Calculated properties

compound; space group; system; theory; remark; result; observed
P42/mnm TiO2(110) on F-43m GaSb(110); -; -; r2SCAN+rVV10 with HSE06 band edges; -; "VBO (TiO₂ relative to GaSb) -2.41 eV; CBO (TiO₂ relative to GaSb) 0.35 eV"; -
UGeO4; I41/a; -; r2SCAN+U shifted to the HSE06 gap; -; "zero-frequency electronic refractive index 2.03; high-frequency dielectric constant 4.11; refractive index at a wavelength of 589 nm 2.08; optical birefringence (λ → ∞) 0.034; Δn(589 nm) 0.054; Abbe number Vd 25"; -
tetragonal La₂Ni₃AuSn₄; P-4m2, no. 115; -; r2SCAN; -; "bare intraband plasma frequency ħω_p 4.46 eV; lowest unscreened intraband plasma energy over electric-field directions 3.99 eV; lowest volume plasmon energy Ep 13.69 eV; plasmonic figure of merit −ε′/ε″ at 633 nm 0.04; fraction of incident sunlight absorbed by an opaque specimen 45 %; light transmittance τv of a 10 nm layer 33 %"; -
monoclinic Pb₂PuO₅; C2/m, no. 12; -; r2SCAN+U; -; maximum spin moment within an atomic sphere 1.88 μB; -
R3c BiAlO3(11-20) on P-4m2 Ga2AsP(112) [zincblende (110)]; -; -; r2SCAN+rVV10; -; shortest nearest-neighbour distance across the interface 1.89 angstrom; -
BaMn2Sb2; I4/mmm; -; r2SCAN; -; ΔHf -0.75 eV atom⁻¹; -
BaSrAgGe3; Fmmm; -; r2SCAN; -; "bare plasma frequency ωpl 1.45 eV; root mean square (RMS) electron velocity on the Fermi surface 4.05 ×10⁵ m/s; product of electrical resistivity ρ and carrier mean free path λ 98.2 ×10⁻¹⁶ Ω m²; ħω_p,min 1.15 eV; highest plasma frequency ωp in any direction 1.64 eV; ρ0λ along the best axis 79.7 ×10⁻¹⁶ Ω m²"; -
tetragonal KBaPuBr₆; P4₂nm, no. 102; -; r2SCAN+U; -; "number of electrons in occupied 3p states per K atom 6.0; normalized first moment of the occupied K 3p projected density of states about the VBM -12.53 eV; number of electrons in occupied 5p states per Ba atom 6.0; normalized first moment of the occupied Ba 5p projected density of states about the VBM -12.02 eV; number of electrons in occupied 6d states per Pu atom 1.8; number of electrons in occupied 5f states per Pu atom 5.2"; -
Nb2TiVO8; Cmmm; -; HISS; -; cell volume per atom 10.9 Å³ per atom; -
ScZr2Ni2; P4/mbm; (101) surface, 10.4 Å film; LDA; doubtful: it includes the strain energy of another functional's geometry; specific surface energy 2.03 J/m^2; -
triclinic C₆H₉F₆NdO₉; P-1, no. 2; -; r2SCAN+rVV10; 4f levels left out; "distance to the convex hull 231 meV atom⁻¹; mass density 2.53 g/cc"; -
tetragonal Y₄CuGa₃; P4/mmm, no. 123; -; r2SCAN; -; "Re εr at 633 nm wavelength -0.43; imaginary part of the relative permittivity at 633 nm 25"; -
chalcopyrite-type BeSiP₂; -; -; HSE06; -; bulk modulus K 101 GPa; -
tetragonal CuAl₄Sb₃Te₂; I-4m2, no. 119; (001) surface plane; r2SCAN; -; VBM depth below vacuum 5.36 eV; -
hexagonal BaAu₆In₄; P-6, no. 174; -; r2SCAN; metallic, and in good metals electrons carry most of the heat; "bulk/shear modulus ratio 4.23; longitudinal wave velocity 2.89 km s⁻¹; transverse acoustic velocity 1.22 km s⁻¹; mean sound velocity vm 1.38 km s⁻¹; ΘD 146 K; amorphous limit of the lattice thermal conductivity 0.37 W/m-K"; -
cubic BeO (beryllia); Fm-3m, no. 225; -; PET-OMAD-S (machine-learned potential); -; "Hill shear modulus 134.0 GPa; Young's modulus E in the Hill approximation 329.7 GPa; c11 263.0 GPa; c12 174.0 GPa; c44 268.5 GPa; νH 0.230"; "BeO (P63mc): shear modulus 159.2 GPa, Poisson's ratio 0.26 (ceramic); BeO (wurtzite, P63mc): Young's modulus 310 GPa (ceramic, 298 K)"